DFT results

[r2SCAN] SrVSbO6 (P-1, no. 2), P-1 order with 67% unlike pairs: median of the optical transition energies = 6.511 eV, energy relative to the ordered Cm structure = -2.701 meV per atom